Crystal  Symmetry  Theory  Formation energy [eV/atom]
Sc2Hf2GeSe8  C2/m  r2SCAN meta-GGA  -1.47
PbSn3SeS3  Amm2  DFT (PBEsol)  -0.48
Sc2Al2AsS3  Imm2  DFT (PBEsol)  -1.13
Ba7Zr(BO3)6  R-3  r2SCAN meta-GGA  -3.09